Simulation summary

Formula; Space group; Case; Method; Remark; Result
Na2Y(CO3)F3; #61; -; r2SCAN; -; "EFG tensor eigenvalue Vzz for Y 3.13 ×10²¹ V/m²; electric field gradient asymmetry η at the yttrium nucleus 0.64; EFG tensor eigenvalue Vzz for C 3.00 ×10²¹ V/m²; electric field gradient asymmetry η at the carbon nucleus 0.32"
Sr3PtC2; #160; -; r2SCAN; -; magnetic moment per atom 0.00 μB per atom
CrF2; #136; -; HSE06; -; "highest zone-centre vibrational wavenumber from HSE06, excluding the LO shift 461 cm⁻¹; HSE06 IIR of the most intense line 324 km/mol per formula unit; total IR intensity per unit volume (HSE06) 15.41 km/mol per Å³; HSE06 intensity of the strongest IR band as a share of the total IR intensity 49 %; position of the strongest IR peak (HSE06) 419 cm⁻¹"
V6Cr5Ga; Immm; -; r2SCAN+SOC; -; magnetic anisotropy energy (MAE) 0.00 meV per magnetic atom
wurtzite MgTe; P63mc; electrons; r2SCAN+SOC; -; "largest ratio of power factor to scattering time at room temperature 19 ×10¹⁰ W/(m K² s); largest ratio of power factor to scattering time at 600 K 68 ×10¹⁰ W/(m K² s); largest ratio of power factor to scattering time at 900 K 120 ×10¹⁰ W/(m K² s)"
a-Ge35As24Te28Se13; -; -; r2SCAN with HSE06's shift; a learned potential made the glass; refractive index at 1550 nm 4.070
C12H8N2O9P2VZn2; #2; -; r2SCAN+rVV10; -; mean combined spin moment of each V atom and the polarization it induces 1 Bohr magnetons
Ba2SiS4; #62; -; r2SCAN+rVV10; -; K0 42 GPa
SrMg2Ir2; #139; -; PET-OMAD-S (machine-learned potential); -; mean atomic volume 20.9 Å^3/atom
LaNiSn3; Cmmm; -; r2SCAN; -; "La 5d projected DOS at the Fermi level (states/eV per La atom) 0.52; La 4f projected DOS at the Fermi level (states/eV per La atom) 0.065; Ni 3d projected DOS at the Fermi level (states/eV per Ni atom) 0.35; Sn 5s projected DOS at the Fermi level (states/eV per Sn atom) 0.022; Sn 5p projected DOS at the Fermi level (states/eV per Sn atom) 0.17"
FeNi2; C2/m; -; r2SCAN; -; "logarithmic volume derivative of the magnetic moment 0.50; inverse volume compressibility 201 GPa"
Ba2La4As3O2; I4/mmm; -; r2SCAN+rVV10; -; mean atomic volume 27.2 Å^3/atom
Ta2Ru3Al; #123; -; r2SCAN; -; total spin moment M_spin with spin–orbit coupling (SOC) 0.37 μB per formula unit
Sn3W(PO4)6; R3; -; r2SCAN; -; "mean Sn on-site force constant 474 N/m; mean W on-site force constant 789 N/m; mean P on-site force constant 1019 N/m; mean O on-site force constant 376 N/m"
Ba4AuGa; P4/mmm; (101) surface, ending in half a plane of AuGa over 2 Ba; r2SCAN+rVV10; -; surface formation energy 0.62 J m-2
ZrIr3(111)/CdAs2(100) junction; -; -; r2SCAN+rVV10; -; "shortest nearest-neighbour distance across the interface 2.41 Å; interface dipole potential step ΔV 0.45 eV"
La2Si4CN6; Pnma; holes; r2SCAN+SOC; -; "largest ratio of power factor to scattering time at room temperature 4.5 ×10¹⁰ W/(m K² s); largest ratio of power factor to scattering time at 600 K 7.8 ×10¹⁰ W/(m K² s); largest ratio of power factor to scattering time at 900 K 10 ×10¹⁰ W/(m K² s)"
a-As28S72; -; -; a learned potential; -; "density ρ 2.684 g/cc; atomic density 36.686 atoms/nm³; average coordination number 2.277"
Be2SnGeAs4; #82; mobile electrons; r2SCAN+SOC; The undoped crystal's own electrons and holes change the coefficient by 10 μV/K or more up to 10¹⁸ per cm³ at 900 K, and the second set's often at heavier doping and lower temperature too. Those values hang on the gap, and on giving electrons and holes the same relaxation time. r2SCAN usually makes a gap too narrow. HSE06 gives these bands a gap of 1.19 eV; maximum PF/τ at 600 K with a Seebeck coefficient of at least 100 μV/K in magnitude 31 ×10¹⁰ W/(m K² s)
W5N6; #193; -; r2SCAN; -; "interband imaginary permittivity ε″ at 3 eV 9.2; interband imaginary permittivity ε″ at 5 eV 11"
ZnBeO2; #122; calculated at 600 K; r2SCAN; -; "median phonon mean free path for heat conduction 51 nm; median group velocity of heat-carrying phonons 4.0 km s⁻¹; median τ of heat-carrying phonons 12 ps"
C8H8N2Na2O14U; P-1; -; r2SCAN+U; -; "root-mean-square displacement of carbon atoms along a at 298 K 0.120 Å; r.m.s. amplitude of vibration of carbon parallel to the b axis at 298 K 0.117 Å; rms vibrational amplitude of carbon in the c direction at 298 K 0.114 Å; root-mean-square displacement of oxygen atoms along a at 298 K 0.156 Å; r.m.s. amplitude of vibration of oxygen parallel to the b axis at 298 K 0.158 Å; rms vibrational amplitude of oxygen in the c direction at 298 K 0.151 Å"
SrAs2Se4; #1; -; r2SCAN+rVV10; -; K0 22 GPa
As2TeSeBr2; Pm; -; PET-OMat-S+D3(BJ) (machine-learned potential); -; ΔHf -0.37 eV atom⁻¹